Calculated properties

Calculations on MnV11N6H2 [Cm, No. 8] with r2SCAN yield a bulk modulus K of 255 GPa.
With r2SCAN, we obtain for Sr3Pd2Au [Cmmm, No. 65] a mean Sr Bader volume of 19.2 Å³, a mean Pd Bader volume of 32.6 Å³ and a mean Au Bader volume of 34.2 Å³.
Calculations on C6H6F8O6 [C2/c, No. 15] (at 2 gigapascals) with HSE06+D3(BJ) yield a calculated minimum direct energy gap of 6.618 eV.
With r2SCAN, we obtain for Y2Au3Zn2 [Cmcm, No. 63] a real permittivity ε′ at 633 nm of -12 and an ε″(633 nm) of 13.
Calculations on holes in CaAg2GeSe4 [I222] with HSE06 + spin-orbit coupling yield a thermopower at 900 K for a doping level of 1e+18 cm⁻³ of 301 uV/K, a thermopower at 900 K for a doping level of 1e+19 cm⁻³ of 317 uV/K and a thermopower at 900 K for a doping level of 1e+20 cm⁻³ of 143 uV/K.
Calculations on Na3Gd(BO3)2 [P2_1/c, No. 14] with r2SCAN yield a μ_Gd of 6.87 Bohr magnetons.
Calculations on RhCu2Au [P4/mmm] with r2SCAN yield a DOS at the Fermi level of 0.79 per eV per atom.
Calculations on La4Ir2Ge [I-42d, No. 122] with r2SCAN yield an interband ε2 averaged over 800–2500 nm of 29.
Calculations on m = 4 monophosphate tungsten bronze W2O4(PO4) with r2SCAN+U yield a DOS at the Fermi level of 0.066 per eV per atom.
With r2SCAN+U+rVV10, we obtain for O1-NiO2 [P-3m1, No. 164] a crystallographic density Dx of 5.21 g cm⁻³ and an E_hull (compound itself excluded from the hull) of 156 meV per atom.
With r2SCAN, we obtain for Mn4Al13Si4 [F-43m, No. 216] a bulk modulus K of 106 GPa.
With r2SCAN+DMFT at 600 K with a fixed double counting, paramagnetic, with an assumed rate for phonons, we obtain for Mn6CoOs [Cmmm, No. 65] a DMFT resistivity at 600 K of 98 uOhm cm and a thermopower S (DMFT, PM phase, 600 K) of 0.0 uV/K.